DFT results

## Al4 Ga2 Lu1 P7 (space group Imm2)
CHGNet 0.3.0 (machine-learned potential) results
cell volume (Z = 2): 611.2 Å³

## Cu2 Na1 Se4 V1 (space group P-42m)
SCAN results
cell volume: 216.5 Å³
number of atoms in the cell: 8

## Al4 As3 In1 P2 (space group I-4m2)
vdW-DF3-opt2 results
cell volume: 461.5 Å³
number of atoms in the cell: 20

## O2 Si1 (space group Ama2)
Vashishta (force field) results
cell volume (Z = 8): 350.3 Å³

## Cu2 Ge1 Hg1 S1 Se1 Te2 (space group Cm)
r²SCAN results
cell volume (Z = 2): 400.4 Å³

## Cl6 Mg1 Ti1 (space group R-3)
GGA-PBEsol results
cell volume (hexagonal axes): 529.8 Å³
number of formula units Z: 3

## Ru2 Si2 Y1 (space group I4/mmm)
RPBE results
cell volume: 170.5 Å³
number of formula units Z: 2

## S1 Se3 Sn4 (space group Pm)
rev-vdW-DF2 results
cell volume: 213.5 Å³
number of formula units Z: 1

## ScHfAl4 (space group F-43m)
r²SCAN results
cell volume: 419.2 Å³
number of atoms in the cell: 24

## C1 La4 O4 (space group R-3m)
r²SCAN results
cell volume (hexagonal axes): 480.3 Å³
number of atoms in the cell: 27

## As2 Hg1 K4 (space group R-3m)
AM05 results
cell volume (hexagonal axes, 21 atoms): 794.4 Å³
volume per atom: 37.83 Å³

## Au5 Ni1 P1 (space group P4/mmm)
vdW-DF3-opt1 results
cell volume (7 atoms): 117.2 Å³

## Ag1 Al1 Zr1 (space group P-6m2)
AM05 results
cell volume: 54.49 Å³
number of atoms in the cell: 3

## O1 Zr2 (space group P-31m)
r²SCAN results
cell volume (Z = 3): 143.0 Å³

## hexagonal Li3Sb (space group P63/mmc)
BEEF-vdW results
cell volume (Z = 2): 157.0 Å³

## HfS2Br2 (space group C2/m)
PET-OMat-S+D3(BJ) (machine-learned potential) results
cell volume (20 atoms): 505.7 Å³

## Ag2 Ge1 Hg1 Te4 (space group I-4)
GGA-PBEsol results
cell volume (Z = 2): 498.3 Å³

## Mo3Rh (space group Immm)
DFT-LDA results
cell volume (8 atoms): 117.8 Å³

## spinel Sn3N4 (space group Fd-3m)
HSE06+D3 results
cell volume: 712.3 Å³
number of formula units Z: 8

## Ni9Cu3Ge4Si2 (space group P-62m)
r²SCAN results
cell volume: 208.1 Å³
number of atoms in the cell: 18

## Al2 As1 P1 (space group R3m)
BLYP results
cell volume (hexagonal axes): 275.6 Å³
number of formula units Z: 3

## As1 S2 (space group R-3m)
rVV10 results
cell volume (hexagonal axes, 18 atoms): 378.3 Å³

## C1 Co2 Mg1 Rh1 (space group P4/mmm)
SevenNet-0 (machine-learned potential) results
cell volume: 58.87 Å³
number of formula units Z: 1

## ordered GaAs0.8Sb0.2 (space group R3m)
MACE-MPA-0+D3(BJ) (machine-learned potential) results
cell volume (hexagonal axes, 30 atoms): 717.7 Å³
volume per atom: 23.92 Å³

## thortveitite-type Cd2V2O7
r²SCAN results
cell volume: 309.3 Å³
number of atoms in the cell: 22

## orthorhombic Gd2TiO5
r²SCAN results
cell volume: 445.1 Å³
number of formula units Z: 4
volume per atom: 13.91 Å³

## CaB6 (space group Pm-3m)
PET-OMat-S (machine-learned potential) results
cell volume (7 atoms): 71.23 Å³

## purple plague (AuAl2) (space group Fm-3m)
SCAN results
cell volume: 213.9 Å³
number of atoms in the cell: 12
volume per atom: 17.83 Å³

## O4 Si1 V1 Zn1 (space group Imma)
r²SCAN+U results
cell volume (Z = 4): 275.5 Å³
volume per atom: 9.840 Å³

## Li1 Nb5 O8 (space group P21/c)
r²SCAN results
cell volume: 749.8 Å³
number of atoms in the cell: 56

## Li4 N7 Zr5 (space group P-3m1)
r²SCAN results
cell volume (16 atoms): 173.3 Å³

## Sn3 Te8 Zr1 (space group R-3m)
GGA-PBEsol results
cell volume (hexagonal axes): 1115 Å³
number of atoms in the cell: 36